Calculations on LiYbP4O12 (lithium ytterbium polyphosphate) [C2/c] (at 300 K) with DFT-r2SCAN yield a 50% thermal conductivity accumulation frequency of 52 1/cm and a 90% thermal conductivity accumulation frequency of 330 1/cm. Calculations on tetragonal scheelite bismuth vanadium tetraoxide [I4_1/a] (at 300 K) with DFT-r2SCAN yield a 50% thermal conductivity accumulation frequency of 128 1/cm and a 90% thermal conductivity accumulation frequency of 377 1/cm. Calculations on Sr2TeSe [R-3m] (at 600 K) with r²SCAN+rVV10 yield a 50% thermal conductivity accumulation frequency of 61 1/cm and a 90% thermal conductivity accumulation frequency of 111 1/cm. With r²SCAN+U, we obtain for Mg3VO4 [P2/c] (at 600 K) a 50% thermal conductivity accumulation frequency of 142 1/cm and a 90% thermal conductivity accumulation frequency of 325 1/cm. With DFT-r2SCAN, we obtain for Cu2GaBSe4 [I-4] (at 600 K) a 50% thermal conductivity accumulation frequency of 37 1/cm and a 90% thermal conductivity accumulation frequency of 71 1/cm. With r²SCAN+rVV10, we obtain for orthorhombic germanium(II) selenide (at 600 K) a 50% thermal conductivity accumulation frequency of 49 1/cm and a 90% thermal conductivity accumulation frequency of 100 1/cm. Calculations on MoO(PO4) [Cc] (at 300 K) with r²SCAN+U yield a 50% thermal conductivity accumulation frequency of 67 1/cm and a 90% thermal conductivity accumulation frequency of 186 1/cm. With DFT-r2SCAN, we obtain for NaCdPO4 (sodium cadmium orthophosphate) [Pnma] (at 600 K) a 50% thermal conductivity accumulation frequency of 52 1/cm and a 90% thermal conductivity accumulation frequency of 194 1/cm.